SnC7 (Pmm2) by PBE => cell volume V 63.19 Å³, number of formula units Z 1
LaCoNiAs2 (F222) by MACE-MPA-0 (machine-learned potential) => cell volume V 346.0 Å³, number of formula units Z 4, volume per atom 17.30 Å³
Nb2CBr2 (R-3m) by r2SCAN+rVV10 => cell volume V (hexagonal axes, Z = 3) 280.8 Å³, volume per atom 18.72 Å³
CuInSn (P42/mmc) by PBEsol => cell volume V 126.3 Å³, number of formula units Z 2